{"compound": "CsPO₂F₂", "space_group": "No. 74", "method": "HSE06 hybrid DFT", "cell volume V [Å³]": 487.2, "number of atoms in the cell": 24, "volume per atom [Å³]": 20.30}